First-principles data

r2SCAN+rVV10 run on two-layer InGaS3 finished: normal stiffness = 44.4 GPa/nm, shear stiffness = 11.4 GPa/nm, gap between the layers' outermost nuclei = 2.497 Å
r2SCAN+rVV10 run on two-layer ReSeS finished: normal stiffness = 54.2 GPa/nm, shear stiffness = 13.9 GPa/nm, gap between the layers' outermost nuclei = 2.605 Å
r2SCAN+rVV10 run on two-layer PtS2 finished: normal stiffness = 41.6 GPa/nm, shear stiffness = 39.8 GPa/nm, gap between the layers' outermost nuclei = 2.74 Å
r2SCAN+rVV10 run on two-layer SrThBr6 (remark: this method failed a lab check: normal stiffness) finished: normal stiffness = 108 GPa/nm